DFT results

With Boltzmann transport at a constant relaxation time (r2SCAN's bands fitted to HSE06's, with spin-orbit coupling), we obtain for cadmium tin phosphide chalcopyrite (temperature: 600, bands: hse06, doping: 21) a peak thermoelectric power factor (PF) for holes at 600 K with a constant relaxation time of 10 fs of 37.8 μW/(cm K²), a p-type PF_max (best axis, 600 K, τ = 10 fs) of 38.1 μW/(cm K²) and a peak σS² along the most favourable axis relative to σS² along the least favourable axis at equal p-type doping (600 K) of 1.0.